Calculated properties

At the PBE+D3(BJ) level, Ga1 Sb1 Se2 Te1 (space group R3m) shows a volume of the conventional unit cell (hexagonal axes) of 376.9 Å³, a number of formula units Z of 3 and a volume per atom of 25.12 Å³.
At the DFT-LDA level, Ge2BiSb3S8 (space group R3m) shows a cell volume (hexagonal axes, Z = 3) of 923.7 Å³.
At the r2SCAN meta-GGA level, H3 Li1 Pt1 (space group Cmcm) shows a unit cell volume (Z = 4) of 187.2 Å³ and a volume per atom of 9.360 Å³.
According to DFT (PBE), Co3 Mo4 Ni5 Sn4 (space group P-43m) has a cell volume (Z = 1) of 228.3 Å³.
According to r2SCAN meta-GGA, La1 Mn1 Sb2 (space group P4/nmm) has a volume of the unit cell (Z = 2) of 214.0 Å³.
According to r2SCAN meta-GGA, C2 N1 Zr6 (space group P42/mnm) has a volume of the unit cell (18 atoms) of 302.9 Å³.
According to r2SCAN meta-GGA, Al2 S4 Zn1 (space group P-42c) has a unit-cell volume of 300.2 Å³ and a number of atoms in the cell of 14.
According to SevenNet-l3i5 (machine-learned potential), LaScCN2O2 (space group P3m1) has a volume of the conventional unit cell of 100.4 Å³ and a number of atoms in the cell of 7.